| formula | symmetry | functional | total magnetic moment per atom [μB per atom] |
|---|---|---|---|
| CrNb2O6 | P42/mnm | r²SCANh | 0.0 |